r2SCAN gives ordered In₀.₅Ga₁.₅NAs (R3m) a unit cell volume (hexagonal axes, 24 atoms) of 428.3 Å³ and a volume per atom of 17.85 Å³.

PBEsol gives Hf₂TaVGe₂ (Immm) a unit cell volume (Z = 2) of 202.7 Å³ and a volume per atom of 16.89 Å³.

HSE06 predicts that HgGa₄Sb₄Te (R3m) has a unit cell volume (hexagonal axes) of 902.7 Å³, a number of atoms in the cell of 30 and a volume per atom of 30.09 Å³.

MACE-MPA-0 (machine-learned potential) gives fluorite-type lanthanum dihydride (Fm-3m) a unit cell volume (Z = 4) of 177.4 Å³.

HSEsol predicts that Sr3Ga2O6 (I4/mmm) has a unit cell volume of 290.2 Å³ and a number of atoms in the cell of 22.

r2SCAN predicts that Tl2CaHfO6 (R3) has a unit cell volume (hexagonal axes) of 418.8 Å³ and a number of atoms in the cell of 30.

r2SCAN+SOC gives Mg₂Zn₄Se₃S₂Te (P1) a unit cell volume (12 atoms) of 283.9 Å³.

r2SCAN gives Na₂UF₈ (I4/mmm) a unit cell volume of 316.4 Å³, a number of atoms in the cell of 22 and a volume per atom of 14.38 Å³.

r2SCAN predicts that WPd₄ (I4/mmm) has a unit cell volume of 150.2 Å³ and a number of atoms in the cell of 10.

r2SCAN+D3(BJ) gives phosphorus(III) fluoride (PF₃) (Ama2) (remark: doubtful: two programs disagree under rev-vdW-DF2) a unit cell volume (16 atoms) of 260.6 Å³.

r2SCAN+rVV10 predicts that KZnAs (P4/nmm) has a unit cell volume of 142.0 Å³ and a number of atoms in the cell of 6.

optB86b-vdW predicts that HfZrSe4 (P-4m2) has a unit cell volume (6 atoms) of 142.0 Å³.

MACE-MPA-0 (machine-learned potential) gives double perovskite Ba₂CdOsO₆ a unit cell volume (40 atoms) of 608.0 Å³.

PBE gives diiron trioxide (Fe₂O₃) (Imm2) a unit cell volume of 159.6 Å³ and a number of formula units Z of 2.

r2SCAN gives monazite-type LaAsO4 (P21/c) a unit cell volume (24 atoms) of 333.8 Å³.

r2SCAN gives Sc3WN5 (C2/c) a unit cell volume of 422.6 Å³ and a number of formula units Z of 4.

LDA predicts that Sr₃Sc₃In₂C₂ (P-4m2) has a unit cell volume of 229.0 Å³, a number of formula units Z of 1 and a volume per atom of 22.90 Å³.

r2SCAN gives La₂Sb (I4/mmm) a unit cell volume of 396.4 Å³ and a number of formula units Z of 4.

LDA gives NiSe₆Br₂ (P-1) a unit cell volume of 210.9 Å³ and a number of formula units Z of 1.

MACE-MPA-0 (machine-learned potential) predicts that Al₅Pt₄Mn (P4/mmm) has a unit cell volume (10 atoms) of 142.4 Å³.

r2SCAN predicts that HfCu₂ (P6/mmm) has a unit cell volume (3 atoms) of 44.37 Å³ and a volume per atom of 14.79 Å³.

SevenNet-0 (machine-learned potential) gives Au3CuSn4 (Pmma) a unit cell volume of 364.8 Å³, a number of atoms in the cell of 16 and a volume per atom of 22.80 Å³.

PBEsol predicts that GaAlNP (Pmn2₁) has a unit cell volume of 121.1 Å³ and a number of formula units Z of 2.

r2SCAN predicts that Tm₈Ir₃Au₅ (Pm-3m) has a unit cell volume (16 atoms) of 330.2 Å³.